Within DFT-r2SCAN, Y2MnFeSi2 (P-4m2) is found to have a nearest neighbours (Fe–Si) of 2.50 Å, a nearest neighbours (Mn–Si) of 2.50 Å and a nearest neighbours (Y–Si) of 2.95 Å.
Ge1 Li2 Pb1 S4 (I-42m, no. 121) was studied in DFT-r2SCAN, where its nearest neighbours (Ge–S) equals 2.22 Å, its nearest neighbours (Li–S) equals 2.46 Å and its nearest neighbours (Pb–S) equals 3.07 Å.
Hf5 In2 Ti1 (I4/mmm, no. 139) was studied in DFT-r2SCAN, where its nearest neighbours (Hf–Hf) equals 3.07 Å, its nearest neighbours (Hf–Ti) equals 3.07 Å and its nearest neighbours (In–In) equals 3.07 Å.
Ir3 Nb2 Ru3 (Pmmm, no. 47) was studied in DFT-r2SCAN, where its nearest neighbours (Nb–Ru) equals 2.73 Å, its nearest neighbours (Ir–Ir) equals 2.74 Å and its nearest neighbours (Ru–Ir) equals 2.74 Å.
Co4 Cu3 O12 Zr1 (Im-3, no. 204) was studied in r²SCAN+U, where its nearest neighbours (Cu–O) equals 1.88 Å, its nearest neighbours (Co–O) equals 1.89 Å and its nearest neighbours (Zr–O) equals 2.41 Å.
Within DFT-r2SCAN, Ca3 La3 Ni4 (Amm2, no. 38) is found to have a nearest neighbours (Ni–Ni) of 2.45 Å, a nearest neighbours (La–Ni) of 2.92 Å and a nearest neighbours (Ca–Ni) of 3.09 Å.
Within DFT-r2SCAN, Sc8 Y1 (I4/mmm, no. 139) is found to have a nearest neighbours (Sc–Sc) of 3.24 Å and a nearest neighbours (Y–Sc) of 3.38 Å.
Br3 P1 S2 Sr6 (C2/m, no. 12) was studied in r²SCAN+rVV10, where its nearest neighbours (Sr–P) equals 2.94 Å, its nearest neighbours (Sr–S) equals 2.96 Å and its nearest neighbours (Sr–Br) equals 3.20 Å.